First-principles data

Calculations on CuInGa2 (space group Cmcm) with r2SCAN yield an incompressibility of 73 GPa.

With LDA, we obtain for SnHgSe2 (space group R3m) an incompressibility of 22 GPa.

Calculations on ScNb2B6 (space group P6/mmm) with PET-OMat-S (machine-learned potential) yield an incompressibility of 238 GPa.

With r2SCAN, we obtain for Mn3Al2Ge (space group Cmmm) an incompressibility of 104 GPa.

With r2SCAN, we obtain for Ta3Nb2B6 (space group Cmmm) an incompressibility of 295 GPa.

With r²SCAN+rVV10, we obtain for Sr5Sb3O (space group I4/mcm) an incompressibility of 38 GPa.

With r2SCAN, we obtain for Mg3Ni7B2 (space group R-3m) an incompressibility of 146 GPa.

With r²SCAN+rVV10, we obtain for BaAu2SnSe3S (space group P1) an incompressibility of 32 GPa.

With r²SCAN+rVV10, we obtain for LaYBiTe (space group R3m) an incompressibility of 60 GPa.

Calculations on ullmannite-type IrSbSe with r2SCAN yield an incompressibility of 142 GPa.

With r2SCAN, we obtain for La2Ga2Sn (space group Cmcm) an incompressibility of 64 GPa.

Calculations on CsCu2NbTe4 (space group Pna21) with r²SCAN+rVV10 yield an incompressibility of 21 GPa.

Calculations on titanium diselenide (TiSe2) (space group Fd-3m) with r²SCAN+rVV10 yield an incompressibility of 51 GPa.

With PBEsol, we obtain for BaPt2Al2 (space group I4/mmm) an incompressibility of 79 GPa.

Calculations on Ba2Ag2Zn (space group C2/m) with r2SCAN yield an incompressibility of 27 GPa.

Calculations on Y2VO5 (space group P212121) with r²SCAN+U yield an incompressibility of 157 GPa.

Calculations on PbRe2O6 (space group R-3m) with r2SCAN yield an incompressibility of 120 GPa.

With r2SCAN, we obtain for YIn(BO3)2 (space group R-3) an incompressibility of 160 GPa.

Calculations on LaCr(PO4)2 (space group P-3) with r²SCAN+U yield an incompressibility of 72 GPa.

Calculations on Ba2TiS4 (space group P21/c) with r²SCAN+rVV10 yield an incompressibility of 39 GPa.

With PBEsol, we obtain for Rb3CuI2 (space group Immm) an incompressibility of 10 GPa.

Calculations on BeCdSn2P4 (space group I-4) with r2SCAN yield an incompressibility of 72 GPa.

Calculations on Nb5Mn4Ni (space group P4/mmm) with PET-OMat-S (machine-learned potential) yield an incompressibility of 198 GPa.

Calculations on Ca2InS3 (space group P-3m1) with r²SCAN+rVV10 yield an incompressibility of 60 GPa.

Calculations on Ti6CuTe2 (space group P-62m) with r2SCAN yield an incompressibility of 124 GPa.

When SrO (Fm-3m) is measured, the bulk modulus is 89.28 GPa (298 K, isothermal). With PBEsol, we obtain for rock-salt strontium oxide (space group Fm-3m) an incompressibility of 94 GPa.

With r²SCAN+U, we obtain for manaksite (KNaMnSi4O10) an incompressibility of 51 GPa.

Calculations on HfTaN3 (space group Pnma) with r2SCAN yield an incompressibility of 277 GPa.

With r2SCAN, we obtain for SrSc3(BO3)4 (space group R32) an incompressibility of 139 GPa.

Calculations on Ca5GeSe6 (space group C2/m) with r²SCAN+rVV10 yield an incompressibility of 55 GPa.

Calculations on La2B5 (space group C2/c) with r2SCAN yield an incompressibility of 104 GPa.

Calculations on Er2O2(CN2) (space group P-3m1) with r2SCAN yield an incompressibility of 140 GPa.